crystal, symmetry, case, method, result
NiAs-type TiSe, -, "W substitutional on Ti (WTi), 1 in 18", r2SCAN+SOC, DOS near EF (about ±0.4 eV) 0.675 states/eV per atom
Sr2Pt4AuSi3, P-4m2, -, DFT-r2SCAN, L* (CIELAB colour) 77; colour parameter a* 6; b* value 0.00; CIELAB chroma 6